{"compound": "AlGaS₂Te", "space_group": "P4₃", "method": "DFT-PBEsol", "CBM effective mass [m₀]": 0.44}
{"compound": "CaPAsO₆", "space_group": "P312", "system": "in the unit cell of CaSbAsO₆", "method": "vdW-DF", "CBM effective mass [m₀]": 0.46}
{"compound": "C12H14N4O6Cd", "space_group": "P-1", "method": "DFT-r2SCAN", "CBM effective mass [m₀]": 1.77}
{"compound": "ScTlS₂", "space_group": "R3̄m", "method": "DFT-r2SCAN", "CBM effective mass [m₀]": 0.82}